Calculated properties

Q: What does r2SCAN meta-GGA give for the (211) face of triclinic CaSi2O5?
A: The E_vac − E_VBM is 6.77 eV.

Q: What does r2SCAN meta-GGA give for the (100) face of ordered Sr0.5Ca0.5TiO3 in Pmc2_1 (O-terminated, with Ti beneath, from the bulk band edges)?
A: The E_vac − E_VBM is 6.80 eV.

Task: estimate the r2SCAN meta-GGA result for the (10-12) face of SrMg2P2 in P-3m1 (terminated by a half layer of Sr, with Mg beneath, from the bulk band edges).
Answer: E_vac − E_VBM 3.48 eV

Q: What does DFT (PBEsol) give for the (11-20) face of SrCuP in P-6m2 (6.1 Å film)?
A: The E_vac − E_VBM is 3.52 eV.

Q: What does r²SCAN+rVV10 give for the (100) face of C6H5O4N3 in P-1?
A: The E_vac − E_VBM is 6.65 eV.

Task: estimate the HSE06 hybrid DFT result for the (101) surface of Mg2NiO3 in Immm (ending in MgO over NiO, from the bulk band edges).
Answer: E_vac − E_VBM 5.57 eV

Q: What does r²SCAN+U give for the (001) face of Mn2MoF7 in P2_1?
A: The E_vac − E_VBM is 6.71 eV.

Q: What does HSE06 hybrid DFT give for the (001) face of Ba8Sb4H2O in I4/mmm (Ba-terminated, with Sb beneath, from the bulk band edges)?
A: The E_vac − E_VBM is 3.63 eV.

Task: estimate the r2SCAN meta-GGA result for the (001) surface of Ca3TeO6 in P21/c (ending in O over O and CaTe, from the bulk band edges).
Answer: E_vac − E_VBM 6.24 eV

Q: What does HSE06 hybrid DFT give for the (001) surface of C24H28Nd2O26 in P-1 (ending in O over H and HO, from the bulk band edges) (remark: 4f levels left out)?
A: The E_vac − E_VBM is 5.92 eV.

Task: estimate the SG4 result for the (100) face of PbSn4Se5 in C2/m (12.2 Å film) (remark: doubtful: the cells may differ in a second way, such as a distortion that only some of them made, so their differences needn't come from the stated change).
Answer: E_vac − E_VBM 4.87 eV

Q: What does DFT-LDA give for the (11-20) surface of InGa3N2As2 in R3m (7.2 Å film)?
A: The E_vac − E_VBM is 5.05 eV.